First-principles data

Y3Gd5O12 [I212121], (011) surface, top layer GdO3, then GdY, GdO3 and O, from the bulk band edges by r2SCAN -> surface electron affinity (EA) 0.7 eV
BaSe2O5 [P21/c], (010) surface, top layer O, then Ba, from the bulk band edges by HSE06 -> surface electron affinity (EA) 2.0 eV
Mg2Co3O8 [P-1], (011) surface, ending in O over O and MgCo, from the bulk band edges by r²SCAN+U -> surface electron affinity (EA) 5.5 eV
K3AsS4 [Pnma], (011) surface, top layer S, then KS, from the bulk band edges by HSE06 -> surface electron affinity (EA) 2.5 eV
SrCa3Sn2 [Pmc21], (011) surface, ending in Ca over Sn and Ca, from the bulk band edges by r2SCAN -> surface electron affinity (EA) 2.4 eV
farringtonite-type MgCo2P2O8, (010) surface, top layer CoO (out of CoO2), then PO, O (out of CoO2) and O, from the bulk band edges by r²SCAN+U -> surface electron affinity (EA) 1.0 eV
C12H12Br2N2Zn [P-1], (10-1) surface, top layer Br (out of H2Br2), then H (out of CH), H, ZnBr (out of ZnCBr), C (out of C2H), half a plane of C2H2, N, CH (out of C2H), N, C (out of ZnCBr), C (out of CH), CH3, CH, C, C2H, CH2, C, H2Br (out of H2Br2) and C, from the bulk band edges by HSE06 -> surface electron affinity (EA) 4.2 eV
monoclinic double perovskite NbYSr2O6, (001) surface, top layer 2 O, then YNb, from the bulk band edges by r2SCAN -> surface electron affinity (EA) 2.0 eV